| Crystal | Symmetry | Method | Result |
|---|---|---|---|
| MgInPTe | I212121, #24 | HSEsol | volume of the conventional unit cell (16 atoms) 460.3 Å³; volume per atom 28.77 Å³ |
| Zr4S5Se3 | Pm | rVV10 | volume of the conventional unit cell 291.7 Å³; number of formula units Z 1; volume per atom 24.31 Å³ |
| KBeMnF6 | C2/c, #15 | r2SCAN | cell volume (36 atoms) 493.2 Å³ |
| Ba5BiPO2 | Cm, #8 | HSE06 | unit cell volume (Z = 2) 585.5 Å³; volume per atom 32.53 Å³ |
| AsTaO4 | P-4m2 | SevenNet-0 (machine-learned potential) | cell volume V (6 atoms) 68.47 Å³ |
| HfZrS3Te | P3m1, #156 | rev-vdW-DF2 | conventional cell volume 145.4 Å³; number of formula units Z 1; volume per atom 24.23 Å³ |
| SrGeTa2O8 | C2/m | mBEEF | unit cell volume 369.9 Å³; number of formula units Z 2 |
| SnZrTi2O8 | Pmm2, #25 | rigid-ion Morse (force field) | volume of the unit cell (12 atoms) 140.1 Å³ |